Simulation summary

We ran PBEsol+D3(BJ) on a freestanding sheet of 4H-tin disulfide (space group P6₃mc, #186) (1-layer) and found that its energy of cleavage is 0.6 J/m^2. We ran SevenNet-0+D3(BJ) (machine-learned potential) on a freestanding sheet of ordered In₀.₂₅Ga₀.₇₅Se (space group Cm, #8) (N = 2 layers) and found that its energy of cleavage is 0.3 J/m^2. When a freestanding sheet of ScSbSe₂Te (space group R3m, #160) (1-layer) is calculated with PBE+D3(BJ), the energy of cleavage is 0.4 J/m^2. We ran LDA on a freestanding sheet of BiSbTe₃ (space group R3m, #160) (N = 2 layers) and found that its energy of cleavage is 0.3 J/m^2. When a freestanding sheet of ZrSnS₄ (space group P2/m, #10) (N = 2 layers) is calculated with PET-OMat-S+D3(BJ) (machine-learned potential), the energy of cleavage is 0.4 J/m^2. When a freestanding sheet of gallium selenide (GaSe) (space group P6̄m2, #187) (N = 4 layers) is calculated with LDA, the energy of cleavage is 0.1 J/m^2. We ran LDA on a freestanding sheet of InSbSe₃ (space group R3m, #160) (N = 2 layers) and found that its energy of cleavage is 0.3 J/m^2. When a freestanding sheet of Ge₂MoCrTe₆ (space group R3, #146) (N = 2 layers) is calculated with PBE+D3(BJ), the energy of cleavage is 0.5 J/m^2. We ran r2SCAN+D3(BJ) on a freestanding sheet of ordered W₀.₅Mo₀.₅Se₂ (space group C2/m, #12) (1-layer) and found that its energy of cleavage is 0.4 J/m^2. When a freestanding sheet of ordered W₀.₅Mo₀.₅O₃ (space group Pm, #6) (1-layer) is calculated with rev-vdW-DF2, the energy of cleavage is 0.3 J/m^2. We ran PBE+D3(BJ) on a freestanding sheet of CdTeMoO₆ (space group P4̄2₁m, #113) (N = 2 layers) and found that its energy of cleavage is 0.5 J/m^2. When a sheet of Ga2TeSe (space group R3m) (1 layer) is calculated with revPBE+D3(BJ), the energy of cleavage is 0.5 J/m^2. When a freestanding sheet of carbon (C) (space group R3̄m, #166) (N = 3 layers) is calculated with r2SCAN+rVV10, the energy of cleavage is 0.4 J/m^2. When a freestanding sheet of WMo₂S₆ (space group Cm, #8) (N = 2 layers) is calculated with PBE+D3(BJ), the energy of cleavage is 0.6 J/m^2. We ran r2SCAN+SOC on a freestanding sheet of ordered In₀.₅Ga₀.₅Se (space group R3m, #160) (1-layer) (remark: doubtful: it includes the strain energy of another functional's geometry) and found that its energy of cleavage is 0.0 J/m^2. When a freestanding sheet of zirconium molybdate (ZrMo₂O₈) (space group P3̄m1, #164) (N = 2 layers) is calculated with r2SCAN+D3(BJ), the energy of cleavage is 0.5 J/m^2. We ran PET-OMat-S+D3(BJ) (machine-learned potential) on a sheet of 1T-HfSe2 (space group P-3m1) (4 layers) and found that its energy of cleavage is 0.4 J/m^2. We ran r2SCAN+rVV10 on a sheet of BN (space group P-6m2) (4 layers) and found that its energy of cleavage is 0.4 J/m^2. When a freestanding sheet of Sn₂PtS₃Se₃ (space group Cm, #8) (N = 2 layers) is calculated with rVV10, the energy of cleavage is 0.4 J/m^2. We ran PBE+D3(BJ) on a freestanding sheet of orthorhombic tungsten ditelluride (1-layer) and found that its energy of cleavage is 0.6 J/m^2. When a freestanding sheet of ordered Mo₀.₂₅W₀.₇₅S₂ (space group R3m, #160) (N = 2 layers) is calculated with SevenNet-0+D3(BJ) (machine-learned potential), the energy of cleavage is 0.5 J/m^2. We ran PET-OMAD-S+D3(BJ) (machine-learned potential) on a freestanding sheet of 3R-MoSSe (space group R3m, #160) (N = 3 layers) and found that its energy of cleavage is 0.9 J/m^2. We ran PET-OMAD-S+D3(BJ) (machine-learned potential) on a freestanding sheet of HfSSe (space group P3m1, #156) (N = 3 layers) and found that its energy of cleavage is 0.7 J/m^2. When a freestanding sheet of Sr₂CuO₂I₂ (space group I4/mmm, #139) (1-layer) is calculated with PBE+D3, the energy of cleavage is 0.3 J/m^2.